Simulation summary

- Sb4SeS6 (P2): a fit to the RPA's screening (on r²SCAN's bands) inverse range of the screening 1.19 Å⁻¹
- C2H4B7N7 (Pm): a fit to the RPA's screening (on r²SCAN's bands) inverse range of the screening 1.37 Å⁻¹
- LiGe2Br5 (Imm2): a fit to the RPA's screening (on r²SCAN's bands) inverse range of the screening 1.15 Å⁻¹
- K3Bi7O9Se3 (P63): a fit to the RPA's screening (on r²SCAN's bands) inverse range of the screening 1.11 Å⁻¹
- CaMg2P2 (P63/mmc): a fit to the RPA's screening (on r²SCAN's bands) inverse range of the screening 1.19 Å⁻¹
- Lu2Zr2O7 (C2/m): a fit to the RPA's screening (on r²SCAN's bands) inverse range of the screening 1.35 Å⁻¹
- ordered Mg0.75Zn0.25S (Pmn21): a fit to the RPA's screening (on r²SCAN's bands) inverse range of the screening 1.21 Å⁻¹
- AgPS4 (P-1): a fit to the RPA's screening (on r²SCAN's bands) inverse range of the screening 1.17 Å⁻¹
- CdHfO3 (R-3): a fit to the RPA's screening (on r²SCAN's bands) inverse range of the screening 1.45 Å⁻¹
- C6H5O4N3 (P-1): a fit to the RPA's screening (on r²SCAN's bands) inverse range of the screening 1.30 Å⁻¹
- MgBeO2 (I-42d): a fit to the RPA's screening (on r²SCAN's bands) inverse range of the screening 1.44 Å⁻¹
- Bi3ScO6 (R-3): a fit to the RPA's screening (on r²SCAN's bands) inverse range of the screening 1.30 Å⁻¹